Computed values

DFT-HSE06 predicts that copper manganese indium selenide (CuMnInSe3) (No. 8) has an ε_∞ of 6.99, an index of refraction (n) of 2.64, a birefringence magnitude of 0.050, an electronic zero-frequency reflectivity R(0) of 0.204 and an α_e of 23.2 Å³ per formula unit.